DFT results

With PET-OMat-S (machine-learned potential), we obtain for barium gold phosphide (Ba3Au2P4) (space group C2/m, no. 12) a cell volume V of 462.4 Å³, a number of formula units Z of 2 and a volume per atom of 25.69 Å³.
With MS2, we obtain for AgAsIn2S2 (space group I-4m2, no. 119) a cell volume V (12 atoms) of 309.4 Å³.
With hybrid DFT (HSE06), we obtain for RbAgCl2 (space group P4/nmm) a cell volume V (Z = 2) of 247.7 Å³.
Calculations on cesium potassium cobalt oxide (CsKCoO3) (space group Ama2, no. 40) with r2SCAN+U yield a cell volume V of 480.0 Å³, a number of atoms in the cell of 24 and a volume per atom of 20.00 Å³.
Calculations on indium gallium oxide (InGaO3) (space group Cm, no. 8) with DFT (PBEsol) yield a cell volume V (Z = 4) of 240.7 Å³.
With WC, we obtain for CsCN (space group R3m) a cell volume V (hexagonal axes) of 217.2 Å³ and a number of atoms in the cell of 9.
With Stillinger-Weber (force field), we obtain for cadmium mercury zinc sulfide (CdHgZn2S4) (space group P3m1, no. 156) a cell volume V of 177.9 Å³ and a number of atoms in the cell of 8.
Calculations on boron nitride (BN) (space group P6_3/mmc, no. 194) with r2SCAN+D4 yield a cell volume V (4 atoms) of 38.24 Å³ and a volume per atom of 9.560 Å³.
Calculations on hcp scandium with PET-OMAD-S (machine-learned potential) yield a cell volume V of 47.24 Å³ and a number of atoms in the cell of 2.
Calculations on GeSiO4 (space group C2) with SevenNet-0 (machine-learned potential) yield a cell volume V of 391.9 Å³ and a number of formula units Z of 4.
Calculations on strontium hafnium zirconium oxide (Sr2HfZrO6) (space group Fm-3m, no. 225) with DFT (PBEsol) yield a cell volume V of 557.4 Å³, a number of formula units Z of 4 and a volume per atom of 13.93 Å³.
With PET-OMAD-S (machine-learned potential), we obtain for Al3GaO6 (space group Cm) a cell volume V of 195.1 Å³ and a number of formula units Z of 2.
With r2SCAN+U, we obtain for CuGe2O6Zn (space group C2/c, no. 15) a cell volume V (40 atoms) of 444.8 Å³.
With PET-OMat-S (machine-learned potential), we obtain for CaHf2Pt2 (space group I4/mmm) a cell volume V of 229.5 Å³, a number of atoms in the cell of 10 and a volume per atom of 22.95 Å³.
Calculations on MnCoNi2 intermetallic (space group Pmmm, no. 47) with PET-OMat-S (machine-learned potential) yield a cell volume V of 45.47 Å³, a number of formula units Z of 1 and a volume per atom of 11.37 Å³.
Calculations on Ge5S4Se (space group R3m, no. 160) with DFT (r2SCAN) yield a cell volume V (hexagonal axes) of 663.3 Å³ and a number of formula units Z of 3.